Simulation summary

CoTaTi (Fmmm, #69)
functional: PBEsol+DMFT
γ_el: 9.297 mJ/(mol K²)

Au₂Sr₂Ba₅ (P3̄m1, #164)
functional: r²SCAN
energy above the ground-state hull: 49 meV/atom
cohesive energy: 2.64 eV atom⁻¹
density of states at the Fermi energy: 0.97 per eV per atom
γ_band: 20.61 mJ/(mol K²)
ρ: 4.35 g/cm³
energy of formation including the spin-orbit interaction: -0.340 eV atom⁻¹

Ga₁₆Pd₇Zr₆ (Fm3̄m, #225)
functional: r²SCAN
energy above the ground-state hull: 50 meV/atom
cohesive energy: 4.36 eV atom⁻¹
density of states at the Fermi energy: 0.34 per eV per atom
γ_band: 23.2 mJ/(mol K²)
ρ: 8.37 g/cm³

AuNi₂La₅ (I4/mcm, #140)
functional: r²SCAN
energy above the ground-state hull: 23 meV/atom
cohesive energy: 4.41 eV atom⁻¹
density of states at the Fermi energy: 0.89 per eV per atom
γ_band: 16.80 mJ/(mol K²)
ρ: 7.78 g/cm³
energy of formation including the spin-orbit interaction: -0.371 eV atom⁻¹

half-Heusler SnIrTi
functional: r²SCAN
energy above the ground-state hull: 59 meV/atom
cohesive energy: 5.69 eV atom⁻¹
density of states at the Fermi energy: 0.86 per eV per atom
γ_band: 6.09 mJ/(mol K²)
ρ: 10.14 g/cm³
energy of formation including the spin-orbit interaction: -0.661 eV atom⁻¹

ScAs (P6₃/mmc, #194)
functional: r²SCAN
energy above the ground-state hull: 83 meV/atom
cohesive energy: 4.96 eV atom⁻¹
density of states at the Fermi energy: 0.12 per eV per atom
γ_band: 0.56 mJ/(mol K²)
ρ: 4.71 g/cm³
lab value: ScAs (Fm-3m): cohesive energy = 227 kcal/mol, or 4.92 eV per atom (six-coordinate structure)

Y4RhTe2Se (P2/m)
functional: r2SCAN+rVV10
energy above the ground-state hull: 36 meV/atom
cohesive energy: 5.37 eV atom⁻¹
density of states at the Fermi energy: 0.60 per eV per atom
γ_band: 11.36 mJ/(mol K²)
ρ: 6.18 g/cm³
energy of formation including the spin-orbit interaction: -1.502 eV atom⁻¹

marcasite-type FeSe2 (Pnnm), at 2 GPa
functional: r²SCAN
lowest zone-center optical phonon frequency (negative if imaginary): 153.8 cm^-1
isotropically averaged linear thermal expansion coefficient (TEC) at 300 K: 8.349 ×10⁻⁶ K⁻¹
Grüneisen coefficient at a temperature of 300 K: 1.473
isobaric heat capacity at 300 K: 68.22 J/(mol K)
entropy S at T = 298.15 K: 76.05 J/(mol K)
lab value: FeSe2 (Pnnm) at ambient pressure: heat capacity = 72.9 J/(mol K) (298 K); FeSe2 (ferroselite, Pnnm) at ambient pressure: standard entropy = 20.76 cal/(mol K) (298 K)

LaAl5 (P6/mmm)
functional: r²SCAN
energy above the ground-state hull: 36 meV/atom
cohesive energy: 3.93 eV atom⁻¹
density of states at the Fermi energy: 0.49 per eV per atom
γ_band: 6.90 mJ/(mol K²)
ρ: 3.79 g/cm³

Nb₂Ti₃C₄ (C2/m, #12)
functional: r²SCAN
heat capacity C_v at 50 K: 10.8 J/(mol K)
heat capacity C_v at 100 K: 50.4 J/(mol K)
heat capacity C_v at 200 K: 119.7 J/(mol K)
heat capacity C_v at 298 K: 160.2 J/(mol K)
heat capacity C_v at 600 K: 204.3 J/(mol K)
heat capacity C_v at 1000 K: 216.9 J/(mol K)

Al₄NiCo₂ (R3m, #160)
functional: PBEsol+DMFT
γ_el: 19.117 mJ/(mol K²)

Co₂LaAs₃ (Pbcm, #57)
functional: PET-OMat, harmonic, at constant volume, on a structure that the potential relaxed and DFT didn't
harmonic heat capacity at 298 K by a learned potential: 141.6 J/(mol K)